DFT results

Calculations on K2AgF3 (space group #71) with DFT (r2SCAN) yield a unit-cell volume of 207.0 Å³, a number of atoms in the cell of 12 and a volume per atom of 17.25 Å³.
With DFT (r2SCAN), we obtain for LiAu2 (space group #164) a unit cell volume (Z = 1) of 48.44 Å³.